Simulation summary

PET-OMAD-S (machine-learned potential) predicts that PtCu (space group I41/amd) has a unit cell volume (Z = 4) of 106.9 Å³ and a volume per atom of 13.36 Å³.
r2SCAN predicts that NbMo4Si (space group Amm2) has a unit cell volume of 184.9 Å³, a number of formula units Z of 2 and a volume per atom of 15.41 Å³.
r²SCAN+U gives inverse spinel cobalt orthotitanate (space group Imma) a volume of the unit cell of 303.5 Å³ and a number of formula units Z of 4.
HSE06 gives Cd3HgSe2Te2 (space group P3m1) a conventional cell volume of 257.0 Å³ and a number of formula units Z of 1.
rev-vdW-DF2 gives MoW3S8 (space group P-6m2) a cell volume V of 215.4 Å³ and a number of formula units Z of 1.
PBEsol+D3(BJ) predicts that OsLaNaH6 (space group F-43m) has a unit cell volume of 367.7 Å³ and a number of formula units Z of 4.
r²SCAN+rVV10 predicts that cubic niobium nitride has a unit cell volume (8 atoms) of 87.65 Å³.
r2SCAN predicts that Ta3CN2 (space group Amm2) has a cell volume (Z = 4) of 280.2 Å³ and a volume per atom of 11.68 Å³.
HSE06+D3(BJ) gives ZrHfSe2Te2 (space group Pm) a conventional cell volume of 155.7 Å³, a number of formula units Z of 1 and a volume per atom of 25.94 Å³.
PBEsol gives NbLiSe3 (space group R3c) a cell volume (hexagonal axes) of 644.5 Å³ and a number of formula units Z of 6.
r2SCAN gives CuCsPo (space group P4/nmm) a volume of the conventional unit cell (Z = 2) of 208.1 Å³.
HSE03 predicts that NiPd2Ta (space group P4/mmm) has a cell volume (Z = 1) of 57.23 Å³.
PBEsol predicts that Ta2Nb (space group Fd-3m) has a unit cell volume (Z = 8) of 442.5 Å³.
PET-OMat-S (machine-learned potential) predicts that TiSiO4 (space group I-4) has a unit cell volume of 251.7 Å³, a number of formula units Z of 2 and a volume per atom of 20.97 Å³.
r2SCAN gives Co4MnV5 (space group P4/mmm) (remark: doubtful) a volume of the conventional unit cell of 119.6 Å³ and a number of atoms in the cell of 10.
r2SCAN predicts that BaK (space group R-3m) has a unit cell volume (hexagonal axes) of 873.0 Å³ and a number of formula units Z of 6.